Sr4Hf3SnO12 (space group P-1), interstitial H, in the growth that favours it most by r²SCAN with HSE06 band edges => formation energy (EF = Eg/2) 1.27 eV
iron palladium antimonide (FePd₅Sb) (space group P4/mmm, No. 123), -2.25% uniaxial deformation along [110] by HSEsol => net magnetic moment μ 0.0 Bohr magnetons per atom
Sc4Ti2Si3C3 (space group C2/c) by r²SCAN => volume 15 Å3/atom
bismuth gallium oxide (BiGaO₃) (space group P2₁/c, No. 14), (001) slab, 7.5 Å thick layer by HSE => theoretical minimum vertical band gap 4.412 eV
In3Al2AsN2P2 (space group Cm) by HSE => volume 19 Å3/atom
lithium cobalt iron oxide (Li₃Co₃FeO₈) (space group C2/m, No. 12) by r²SCAN+U shifted to the HSE06 gap => refractive index at 589 nm normal to the ab plane 2.22, refractive index at 589 nm in a direction 3° from the a axis 2.58, principal refractive index at 589 nm (3° from b) 2.63
BaGe₂As₂ (space group P4₂mc, No. 105), As-site Se by r²SCAN+rVV10 with HSE06 band edges => (+1/0) charge transition level above the VBM 0.69 eV, (+1/0) charge transition level below the CBM 0.01 eV
ZnCdGe₂As₄ (space group I4̄, No. 82), (001) slab, half a plane of As termination above ZnGe, from the bulk band edges by r²SCAN => E_vac − E_CBM 4.8 eV
MgMo3S4 (space group P-1) by r²SCAN => theoretical density 5.15 g/cm^3, decomposition energy (negative if stable) -16 meV atom⁻¹, energy of cohesion 4.79 eV per atom
FeKAs₂O₇ (space group P1̄, No. 2) by r²SCAN+U => Pugh's ratio B/G 1.42, longitudinal wave velocity 4.70 km s⁻¹, S-wave velocity VS 2.84 km s⁻¹, average sound velocity 3.13 km s⁻¹, Debye temperature TD 385 K, theoretical minimum κL 0.98 W/m·K
Hf-Ti-Zn compound HfTi₂Zn (space group P4/mmm, No. 123) by r²SCAN => EFG tensor eigenvalue Vzz for Hf 4.05 ×10²¹ V/m², electric field gradient asymmetry η at the hafnium nucleus 0.00, absolute value of eQV_zz/h at the hafnium nucleus 330 MHz, highest nuclear quadrupole resonance frequency of hafnium 70.8 MHz, EFG tensor eigenvalue Vzz for Ti 1.26 ×10²¹ V/m², electric field gradient asymmetry η at the titanium nucleus 0.84
lithium oxide (Li₂O) (space group P4₂/mnm, No. 136), -1.2% (110) biaxial strain by r²SCAN => energy relative to the unstrained structure 1.804 meV atom⁻¹, average in-plane stress (tensile positive) -2.647 GPa
CaLa2Ga3 (space group P4/mmm), -2.4% uniaxial strain along [001] by r²SCAN => lattice constant a 3.745 Å, c-axis length 11.06 Å, theoretical density 5.639 g/cm^3, mean nearest-neighbour distance 3.207 Å, distance from calcium to the closest atom in its first coordination shell 3.150 Å, distance from calcium to the furthest atom in its first coordination sphere 3.150 Å
Mn2InCr3Se8 (space group R-3m) by HSE06, on the structure from r²SCAN, of the electrons alone, at long wavelengths => optical birefringence 0.075, refractive index 2.916
rhodonite (MnSiO₃) (space group P1̄, No. 2) by r²SCAN+U => bulk modulus K 102 GPa; vs measured: MnSiO3 (clinopyroxene P21/c): bulk modulus = 102 GPa
CaW2O(PO4)2 (space group Pnma) by r²SCAN+U => P–O nearest-neighbor distance 1.50 Å, W–O nearest-neighbor distance 2.04 Å, Ca–O nearest-neighbor distance 2.37 Å
Sc-Pt-Hg compound ScPt₂Hg (space group P4/mmm, No. 123) by GGA-PBEsol => volume 17 Å3/atom
C₉H₁₄Cl₆N₂O₄ (space group P2₁, No. 4) by r²SCAN+rVV10 shifted to the HSE06 gap => n(0) 1.65, electronic dielectric constant 2.72, n(589 nm) 1.67, long-wavelength refractive-index anisotropy 0.086, birefringence Δn at 589 nm 0.091, Abbe number 54
manganese nitride (Mn₃N₂) (space group I4/mmm, No. 139), ε_biax = +2% in the (001) plane, all other strains zero by r²SCAN (remark: not the ground state; doubtful: a control may not isolate what it is meant to, or may not be quite as described) => net magnetic moment μ 1.9 Bohr magnetons per atom
MgHfV2O6 (space group P1) by HSE => largest unsigned sphere-projected magnetic moment among vanadium sites 1.53 μ_B
MgCrRh14 (space group P4/mmm) by r²SCAN => net magnetic moment μ 0.0 Bohr magnetons per atom
AgMg2InSe4 (space group I-42m), holes by HSE06 + spin-orbit coupling => maximum power factor per unit relaxation time (PF/τ) at 300 K 11 ×10¹⁰ W/(m K² s), maximum power factor per unit relaxation time (PF/τ) at 600 K 33 ×10¹⁰ W/(m K² s), maximum power factor per unit relaxation time (PF/τ) at 900 K 49 ×10¹⁰ W/(m K² s)
samarium chromium carbide (Sm₂Cr₂C₃) (space group C2/m, No. 12) by r²SCAN => plasma frequency 1.96 eV, vF,rms 2.08 ×10⁵ m/s, ρ0λ product 28.7 ×10⁻¹⁶ Ω m², minimum plasma frequency 1.35 eV, maximum Drude plasma frequency 2.63 eV, product of bulk resistivity and mean free path (ρ0λ) along the optimal axis 17.6 ×10⁻¹⁶ Ω m²
Fe-Ir compound FeIr₃ (space group Pm3̄m, No. 221), +2.25% uniaxial deformation along [110], cell otherwise fixed by PBEsol+DMFT => largest local d moment surviving at long times in the paramagnet 1.023 μ_B, maximum short-time (τ = 0) d-shell moment 2.122 μ_B, quasiparticle mass renormalization 1.528
La₄SbTe₃ (space group Cmmm, No. 65) by r²SCAN+rVV10 => average Bader charge of La 1.52 e, average Bader charge of Sb -1.75 e, average Bader charge of Te -1.45 e
CH₄N₄O₂ (space group Fdd2, No. 43) by r²SCAN+rVV10 => energy separation between the two highest valence bands 0.00 eV
C₈H₅F (space group P2₁, No. 4) by r²SCAN+rVV10 => 2p orbital population per C atom (occupied states) 2.8, occupied C 2p band centre relative to the VBM -4.15 eV, 1s orbital population per H atom (occupied states) 0.7, occupied H 1s band centre relative to the VBM -5.83 eV, 2p orbital population per F atom (occupied states) 5.3, occupied F 2p band centre relative to the VBM -5.67 eV
yttrium ruthenium selenide (Y₆RuSe₅) (space group C2/m, No. 12) by r²SCAN => mean Y Bader volume 16.2 Å3, mean Ru Bader volume 35.3 Å3, mean Se Bader volume 32.9 Å3
Sc-Ru-Pt-Ga compound ScRuPtGa (space group F4̄3m, No. 216) by r²SCAN => bulk modulus K 188 GPa
non-crystalline B₀.₄₄Si₀.₃₉Ca₀.₁₇O₁.₆₁ by r²SCAN+rVV10 (remark: a learned potential made the glass) => dielectric constant (electronic part) 2.37, static permittivity εs 5.44
Ba4As2Br (space group I-42d) by r²SCAN+rVV10 => largest atomic magnetic moment 0.06 μ_B, magnetization 0.04 T, absolute value of the spin polarization at EF 75 %
NbO₂F (space group Imma, No. 74) by r²SCAN => Nb–O nearest-neighbor distance 1.84 Å, Nb–F nearest-neighbor distance 1.96 Å